DFT results

1. Ba1 Bi2 O5 [Cmcm], p-type carriers: r2SCAN with spin–orbit coupling (remark: The undoped crystal's own electrons and holes change the coefficient by 10 μV/K or more up to 10²⁰ per cm³ at 300 K, up to 10²¹ at 600 K and up to 10²¹ at 900 K, and the second set's often at heavier doping and lower temperature too. Those values, of which some even have their sign reversed, hang on the overlap, and on giving electrons and holes the same relaxation time. r2SCAN can close a real gap. HSE06 gives these bands no gap) (PF/τ)_max (300 K) 15 ×10¹⁰ W/(m K² s), (PF/τ)_max (600 K) 31 ×10¹⁰ W/(m K² s), (PF/τ)_max (900 K) 29 ×10¹⁰ W/(m K² s)
2. Ag1 Cu1 Ge1 Te4 Zn1 [I4̄], p-type carriers: r2SCAN with spin–orbit coupling (remark: The undoped crystal's own electrons and holes change the coefficient by 10 μV/K or more up to 10²⁰ per cm³ at 300 K, up to 10²⁰ at 600 K and up to 10²⁰ at 900 K, and the second set's often at heavier doping and lower temperature too. Those values, of which some even have their sign reversed, hang on the overlap, and on giving electrons and holes the same relaxation time. r2SCAN can close a real gap. HSE06 gives these bands a gap of 0.19 eV) maximum PF/τ at 900 K with a Seebeck coefficient of at least 100 μV/K in magnitude 32 ×10¹⁰ W/(m K² s)